[r²SCAN+rVV10 with HSE06 band edges] marcasite-type NiSb2(010) contact to tetragonal BaWO4(001), coincidence cell 4 (remark: this method failed a lab check: a barrier's change between two metals on one substrate): electron barrier = 2.44 eV, hole barrier = 3.78 eV
[r²SCAN with HSE06 band edges] Re3B/diamond(001) Schottky contact (remark: this method failed its lab check): electron barrier = 4.31 eV, hole barrier = 0.98 eV
[r²SCAN with HSE06 band edges] W on ZnSe(001) (remark: this method failed a lab check: a barrier's change between two contacts on one III–V crystal; this method failed a lab check: a barrier's change between two nitrides or other such compounds on Si or Ge): electron barrier = 1.44 eV, hole barrier = 0.851 eV
[r²SCAN+rVV10 with HSE06 band edges] monoclinic Pt6Si5(001) contact to zircon-type NbBO4(100) (remark: this method failed a lab check: a barrier's change between two metals on one substrate): electron barrier = 0.478 eV, hole barrier = 3.82 eV
[r²SCAN with HSE06 band edges] Mo2C/Ge(111) Schottky contact (remark: this method failed its lab check): electron barrier = 0.58 eV, hole barrier = 0.07 eV
[r²SCAN with HSE06 band edges] Li on GaP(001) (remark: this method failed a lab check: a barrier's change between two contacts on one III–V crystal; this method failed a lab check: a barrier's change between two nitrides or other such compounds on Si or Ge): electron barrier = 0.828 eV, hole barrier = 1.41 eV
[r²SCAN with HSE06 band edges] Nb3Ge/ZnSe(110) Schottky contact (remark: this method failed its lab check): electron barrier = 0.42 eV, hole barrier = 1.87 eV
[r²SCAN with HSE06 band edges] PtSn/Si(001) Schottky contact (remark: this method failed its lab check): electron barrier = 0.74 eV, hole barrier = 0.38 eV
[r²SCAN+rVV10 with HSE06 band edges] P63/mcm Sc5Ge3(0001) on P-3m1 SrZn2P2(0001) (remark: this method failed a lab check: a barrier's change between two metals on one substrate): electron barrier = 0.64 eV, hole barrier = 0.80 eV
[r²SCAN+rVV10 with HSE06 band edges] body-centered tetragonal In(101) contact to tetragonal Dy2O2Te(101) (remark: this method failed a lab check: a barrier's change between two metals on one substrate; 4f levels left out): electron barrier = 0.79 eV, hole barrier = 0.88 eV
[r²SCAN+rVV10 with HSE06 band edges] body-centered tetragonal In(110) contact to orthorhombic antiperovskite Sr3SiO(010), coincidence cell 2 (remark: this method failed a lab check: a barrier's change between two metals on one substrate): electron barrier = 0.681 eV, hole barrier = 0.00182 eV
[r²SCAN+rVV10 with HSE06 band edges] tetragonal Ni3P(100) contact to tetragonal SrTiN2(001) (remark: this method failed a lab check: a barrier's change between two metals on one substrate): electron barrier = 0.67 eV, hole barrier = 1.25 eV
[r²SCAN+rVV10 with HSE06 band edges] cubic ScAl3(110) contact to hexagonal In2Se3(10-10) (remark: this method failed a lab check: a barrier's change between two metals on one substrate): electron barrier = 0.187 eV, hole barrier = 1.68 eV
[r²SCAN+rVV10 with HSE06 band edges] CuPd(110) on Ga2O3(010) (β-gallia structure): electron barrier = 1.49 eV
[r²SCAN+rVV10 with HSE06 band edges] cubic MgPd(111) contact to wurtz-stannite Cu2HgSiSe4(010) (remark: this method failed a lab check: a barrier's change between two metals on one substrate): electron barrier = 0.0615 eV, hole barrier = 0.978 eV
[r²SCAN+rVV10 with HSE06 band edges] hcp Tl(10-10) contact to orthorhombic Bi2SiO5(100) (remark: this method failed a lab check: a barrier's change between two metals on one substrate): electron barrier = 0.912 eV, hole barrier = 2.83 eV